CaPdAu6 (P4/mmm)
functional: r2SCAN meta-GGA
E_hull: 79 meV atom⁻¹
energy of cohesion: 3.64 eV per atom
electronic DOS g(EF): 0.35 per eV per atom
band-structure Sommerfeld coefficient γ_band: 6.56 mJ/(mol K²)
ρ: 15.23 g/cm3
energy of formation including the spin-orbit interaction: -0.299 eV per atom